DFT results

With r2SCAN+rVV10, we obtain for non-crystalline Zn0.33In0.29Ga0.28Si0.1O1.385 (remark: a learned potential made the glass) a gravimetric density of 5.614 g/cm3, an elastic modulus of 100.720 GPa, a mean cationic coordination number ⟨CN⟩ of 4.708, a mean bond length of 1.992 angstrom and an energy of formation from the elements of -1.930 eV per atom. Calculations on Cu2Au4AlSn (R-3m) with r2SCAN yield an electric field gradient Vzz at Cu of 0.76 ×10²¹ V/m², an asymmetry parameter of the electric field gradient at Cu of 0.00, a magnitude of the Cu quadrupole coupling constant of 4.03 MHz, a highest pure quadrupole resonance frequency of copper of 2.01 MHz, an electric field gradient Vzz at Al of -0.41 ×10²¹ V/m² and an asymmetry parameter of the electric field gradient at Al of 0.00. With r2SCAN+rVV10, we obtain for SSe3TaV (P3m1) an E_form of -0.96 eV per atom. With r2SCAN, we obtain for LaYCu10 (Pmmm) a CIELAB lightness L* of 79, an a* coordinate in CIELAB color space of 4, a colour coordinate b* of 7 and a C* value in CIELAB color space of 8. Calculations on Ni2Si(100) on a BaTiF6(10-10) substrate with r2SCAN+rVV10 yield a smallest cross-interface atomic separation of 1.96 angstrom and an interface dipole potential step ΔV of -0.0182 eV. Calculations on BiFeO6SnSr (R3) with r2SCAN (remark: not the ground state) yield a volume of 12.9 Å³ per atom. Calculations on Br3SbSr2Yb (P4/mmm) with r2SCAN+rVV10 yield an Yb 5d orbital occupancy per atom of 1.2, an Yb 5d-band center vs. VBM (occupied states) of -4.35 eV, an Yb 4f orbital occupancy per atom of 13.9, an Yb 4f-band center vs. VBM (occupied states) of -0.08 eV, a Sb 5s orbital occupancy per atom of 1.6 and a Sb 5s-band center vs. VBM (occupied states) of -9.34 eV. Calculations on Fe2IrV (F-43m) with r2SCAN yield a compression modulus of 218 GPa. Calculations on V_Hf in CeHf3O8 (P1) (crystallographic site 1a located at 0.48, 0.51, 0.95) with HSE06 yield a (+1/0) defect level above the top of the valence band of 1.42 eV, a (+1/0) defect level below the bottom of the conduction band of 2.24 eV, a (0/−1) defect level above the top of the valence band of 1.70 eV, a (0/−1) defect level below the bottom of the conduction band of 1.96 eV, a (−1/−4) defect level above the top of the valence band of 1.77 eV and a (−1/−4) defect level below the bottom of the conduction band of 1.89 eV. Calculations on Se vacancy in InAsSe3 (C2/m) (site 4i at 0.43 0 0.81, in the growth that favours it most) with r2SCAN+rVV10 with HSE06 band edges yield a ΔEf(q = +2) with the Fermi energy at the VBM of 0.24 eV and a ΔEf(q = 0) with the Fermi energy at the VBM of 1.41 eV. With r2SCAN+rVV10, we obtain for Ni3Se2(10-11) on a ZnAl2O4(100) substrate a smallest cross-interface atomic separation of 1.91 angstrom and an interface dipole potential step ΔV of -1.05 eV. With r2SCAN+rVV10, we obtain for Cu4K2Si3Te9 (Im-3) a magnetic moment of 0.00 μB per atom.